First-principles data

Q: What does r2SCAN give for AuPt3Fe2 in #123?
A: The optical reflectivity R at 450 nm is 61 %, the optical reflectivity R at 550 nm is 63 %, the optical reflectivity R at 633 nm is 63 % and the optical reflectivity R at 650 nm is 63 %.

Q: What does r2SCAN give for Rh3LuB2 in #191?
A: The optical reflectivity R at 450 nm is 48 %, the optical reflectivity R at 550 nm is 54 %, the optical reflectivity R at 633 nm is 57 % and the optical reflectivity R at 650 nm is 58 %.

Q: What does r2SCAN give for Ir4Ru5Nb4 in #87?
A: The optical reflectivity R at 450 nm is 63 %, the optical reflectivity R at 550 nm is 63 %, the optical reflectivity R at 633 nm is 64 % and the optical reflectivity R at 650 nm is 65 %.

Q: What does r2SCAN give for Cu2Sc2Ge3 in #63?
A: The optical reflectivity R at 450 nm is 51 %, the optical reflectivity R at 550 nm is 52 %, the optical reflectivity R at 633 nm is 50 % and the optical reflectivity R at 650 nm is 50 %.

Task: estimate the r2SCAN+rVV10 result for La2PTe in #160.
Answer: optical reflectivity R at 450 nm 30 %, optical reflectivity R at 550 nm 26 %, optical reflectivity R at 633 nm 25 % and optical reflectivity R at 650 nm 24 %

Q: What does r2SCAN give for BaAg3Al2 in Cmcm?
A: The optical reflectivity R at 450 nm is 51 %, the optical reflectivity R at 550 nm is 52 %, the optical reflectivity R at 633 nm is 58 % and the optical reflectivity R at 650 nm is 60 %.

Q: What does r2SCAN give for Zn3RhCa4 in #25?
A: The optical reflectivity R at 450 nm is 55 %, the optical reflectivity R at 550 nm is 61 %, the optical reflectivity R at 633 nm is 65 % and the optical reflectivity R at 650 nm is 65 %.

Q: What does r2SCAN give for BaCa2Ga2Al2 in R-3m?
A: The optical reflectivity R at 450 nm is 55 %, the optical reflectivity R at 550 nm is 57 %, the optical reflectivity R at 633 nm is 56 % and the optical reflectivity R at 650 nm is 55 %.

Task: estimate the r2SCAN result for Hf4AuSiC2 in P-6m2.
Answer: optical reflectivity R at 450 nm 46 %, optical reflectivity R at 550 nm 48 %, optical reflectivity R at 633 nm 45 % and optical reflectivity R at 650 nm 46 %

Task: estimate the r2SCAN result for RuV12Ge3 in #47.
Answer: optical reflectivity R at 450 nm 59 %, optical reflectivity R at 550 nm 62 %, optical reflectivity R at 633 nm 63 % and optical reflectivity R at 650 nm 64 %

Task: estimate the r2SCAN result for GaCaP in #62.
Answer: optical reflectivity R at 450 nm 42 %, optical reflectivity R at 550 nm 43 %, optical reflectivity R at 633 nm 37 % and optical reflectivity R at 650 nm 37 %

Q: What does r2SCAN give for Cu2ScLa in #166?
A: The optical reflectivity R at 450 nm is 51 %, the optical reflectivity R at 550 nm is 51 %, the optical reflectivity R at 633 nm is 59 % and the optical reflectivity R at 650 nm is 58 %.

Task: estimate the r2SCAN+rVV10 result for BiBa3As in #65.
Answer: optical reflectivity R at 450 nm 38 %, optical reflectivity R at 550 nm 33 %, optical reflectivity R at 633 nm 31 % and optical reflectivity R at 650 nm 31 %

Task: estimate the r2SCAN result for Sn2Na5 in #166.
Answer: optical reflectivity R at 450 nm 60 %, optical reflectivity R at 550 nm 49 %, optical reflectivity R at 633 nm 39 % and optical reflectivity R at 650 nm 38 %

Task: estimate the r2SCAN result for Sc6SbAs2Te3 in #12.
Answer: optical reflectivity R at 450 nm 34 %, optical reflectivity R at 550 nm 33 %, optical reflectivity R at 633 nm 33 % and optical reflectivity R at 650 nm 33 %

Task: estimate the r2SCAN result for Au3La2Ge in #25.
Answer: optical reflectivity R at 450 nm 42 %, optical reflectivity R at 550 nm 46 %, optical reflectivity R at 633 nm 50 % and optical reflectivity R at 650 nm 52 %